Compound  Symmetry  System  Theory  max. power factor/τ (Seebeck magnitude ≥ 100 μV/K, T = 300 K) [×10¹⁰ W/(m K² s)]
cubic SnHfBa₂O₆  Fm-3m, cubic  conduction-band electrons  r2SCAN with spin–orbit coupling  9.0